{"compound": "NpS2", "space_group": "Fm-3m, No. 225", "method": "DFT (r2SCAN)", "total magnetic moment per atom [μ_B/atom]": 1.00}
{"compound": "TlAu3Na2As2", "space_group": "R-3m, No. 166", "method": "DFT (r2SCAN)", "spectral position of the reflectivity minimum [nm]": 520, "reflectivity at the dip wavelength [%]": 42}